Computed values

At the DFT (r2SCAN) level, Co₄Fe₅Ge (C2/m, no. 12) shows a net magnetic moment of 2.06 μB per atom. At the AM05 level, InCuY (P6₃/mmc, no. 194) (on the lattice of ScCuIn) shows a density of states within about 0.2 eV of the Fermi level of 0.613 states/eV per atom. According to r2SCAN+rVV10, Sr(001) on Ti-ended Ti2AlC(0001) (211 MAX structure) has a work of separation of 1.68 J/m², a work of adhesion (at most twice the metal's surface energy) of 0.84 J/m², a contact angle of 0 degrees and a spacing of 3.00 Å. At the r2SCAN with HSE06 band edges level, interstitial F in Ba2Mg3F10 (C2/m) (in the growth that favours it most) shows a formation energy with Fermi level at valence band top (charge 0) of 2.03 eV and a formation energy with Fermi level at valence band top (charge -1) of 4.10 eV.